* ZnCuAuHf in F4̄3m: PET-OMat-S (machine-learned potential) mean atomic volume 16.4 Å^3/atom
* Zr3In2 in R-3m, at 2 GPa: WC near-Fermi-level density of states (DOS, window half-width ≈ 0.2 eV) 1.019 states/eV per atom
* Sr2Au3P in Fmmm: r2SCAN unscreened Drude plasma energy 3.22 eV, minimum unscreened plasma energy over polarizations 1.27 eV, lowest-energy plasmon 9.56 eV, quasi-static Q_LSPR (−ε1/ε2) at 633 nm 0.07, solar absorptance αs (opaque) 51 %, visible light transmission (VLT) through a 10 nm film 37 %
* AuRuSc₂ in Fm3̄m: r2SCAN DOS(EF) (with SOC) 0.60 per eV per atom
* LaOBr on WSe2: r2SCAN+rVV10 interlayer binding energy 12.8 meV/Å^2, d_interlayer 3.54 Å, interfacial dipole shift -0.0681 eV
* γ-Ga in Cmcm: r2SCAN ρλ along the worst axis 20.5 ×10⁻¹⁶ Ω m²
* SbPS in P1: r2SCAN+rVV10 shifted to the HSE06 gap n(589 nm) at 34° from the a axis 3.62, refractive index (589 nm, 37° from c) 3.78, refractive index n at 4° from [010] (λ = 589 nm) 4.56
* BiMgBa₂Sb in Cmc2₁: r2SCAN+rVV10 highest phonon frequency ω_max 241 1/cm, frequency of the uppermost LO branch as q → 0 236 1/cm, ⟨ωph⟩ 103 1/cm, Debye temperature ΘD based on the mean phonon frequency ⟨ω⟩ 198 K, width of the largest phonon bandgap 23 1/cm, zero-point energy (ZPE) 19.2 meV atom⁻¹
* Co₃Mn in P6₃/mmc: MEAM (force field) mean atomic volume 11.2 Å^3/atom
* Nb₂GaCrO₈ in C2/m: PBEsol electron effective mass 0.91 m0
* Au₃CoTi₄ in P4/mmm: PBEsol formation energy from the elements -0.39 eV per atom
* Al₄YSr in F4̄3m: r2SCAN bulk modulus B0 67 GPa